Simulation summary

* AlPSiSe (P3m1): r2SCAN+D4 unit cell volume 90.84 Å³, number of atoms in the cell 4
* Ta₆HfRu (No. 69): PBEsol unit cell volume (Z = 4) 554.7 Å³
* MnRh2Ga (Fm-3m): PBEsol unit cell volume 212.8 Å³, number of formula units Z 4
* Li2Mg12ScAlO16 (R-3m): r2SCAN+rVV10 unit cell volume (hexagonal axes) 882.2 Å³, number of formula units Z 3
* SrNiRuGe2 (F222): PBEsol unit cell volume 359.5 Å³, number of atoms in the cell 20, volume per atom 17.98 Å³
* AlBAs2 (P-3m1): optB86b-vdW unit cell volume 129.3 Å³, number of atoms in the cell 8
* InGeAs (No. 44): r2SCAN+rVV10 unit cell volume (12 atoms) 315.7 Å³
* TiCuPtAl (F-43m): EAM (force field) unit cell volume 241.4 Å³, number of formula units Z 4, volume per atom 15.09 Å³
* Rb₂KTaNb₂O₉ (No. 156): HSE06 unit cell volume (15 atoms) 199.6 Å³
* C₂₈H₁₄I₂N₄ (No. 2): PET-MAD-S 1.6+D3(BJ) (machine-learned potential) (remark: doubtful: it relaxed to a cell whose proportions differ from the given one's by over 8%) unit cell volume 551.7 Å³, number of formula units Z 1
* B2 CoAl (No. 221): PET-OMat-S (machine-learned potential) unit cell volume (Z = 1) 23.18 Å³, volume per atom 11.59 Å³
* Cu₂TlAlSe₄ (No. 42): r²SCAN unit cell volume (32 atoms) 754.1 Å³
* ZnAgSb (No. 186): SevenNet-0 (machine-learned potential) (remark: doubtful: it relaxed to a cell whose proportions differ from the given one's by over 8%) unit cell volume 137.3 Å³, number of formula units Z 2, volume per atom 22.88 Å³
* YTiN₂ (No. 123): PET-OMAD-S (machine-learned potential) unit cell volume 47.16 Å³, number of atoms in the cell 4
* LiPS₄ (No. 12): r2SCAN+rVV10 unit cell volume 567.4 Å³, number of formula units Z 4
* BaMgTa2N4 (I-4m2): PBE unit cell volume 216.1 Å³, number of atoms in the cell 16